Calculated properties

crystal	symmetry	case	method	defect formation energy [eV]
Y4O3N2	Cmcm	neutral nitrogen-site vacancy, nitrogen-rich environment	r2SCAN meta-GGA	3.6
Y8SiBi3Te4	R-3m	neutral yttrium-on-tellurium antisite defect (site 1 of 2), 32-atom supercell, elemental reference states	PET-OMat-S (machine-learned potential)	4.6